Calculated properties

Al2In2PAsSb2 in Amm2 | MACE-MPA-0 (machine-learned potential) | volume 28.5 Å³/atom
Ti3GaN in Pm-3m, cubic | r2SCAN meta-GGA | net moment 0.00 μB/atom
Sn3Sb2As in I4/mmm, (100) surface, 8.5 Å film | DFT (PBEsol) | work function 4.76 eV
Ba3Te2Br in C2/m, monoclinic | r2SCAN+rVV10 | nearest neighbours (Ba–Te) 3.42 Å | nearest neighbours (Ba–Br) 3.45 Å
SrCa3Rh in P-1, triclinic | r2SCAN meta-GGA | resistivity times mean free path along worst axis 36.0 ×10⁻¹⁶ Ω m²
Sr3Cu2Fe2O5S2 in I4/mmm, tetragonal, (0 0 1) facet, terminated by a half-occupied layer of Cu over S | r2SCAN meta-GGA | tensile surface stress averaged over directions -1.0 N/m
LaNiGa2Al4 in P4/mmm | r2SCAN meta-GGA | states at the Fermi level 0.18 per eV per atom
Sr2SiS4 in P21, monoclinic, temperature: 600, bands: hse06, carriers: holes, doping: 19 | strained cells' levels (r2SCAN, without spin-orbit coupling) | holes' deformation potential 2.8 eV
Ag3In on 3C-SiC(001) | r2SCAN meta-GGA | interface energy 1.51 J/m²
ScTaO4 in Pnc2, electrons | HSE06 + SOC | Seebeck coefficient at 600 K (doping 1e+18 per cm³) -678 μV/K | Seebeck coefficient at 600 K (doping 1e+19 per cm³) -480 μV/K | Seebeck coefficient at 600 K (doping 1e+20 per cm³) -287 μV/K | Seebeck coefficient at 600 K (doping 1e+21 per cm³) -131 μV/K
Hf3NbIn2 in Cmmm, orthorhombic | r2SCAN meta-GGA (remark: metallic, and in good metals electrons carry most of the heat) | bulk over shear modulus 2.30 | longitudinal sound speed 4.06 km/s | transverse sound speed 2.13 km/s | mean sound speed 2.38 km/s | Debye temperature 258 K | minimum lattice thermal conductivity 0.61 W/(m K)
Cs2USBr5 in I4mm, tetragonal | r2SCAN+U | energy of formation -1.74 eV/atom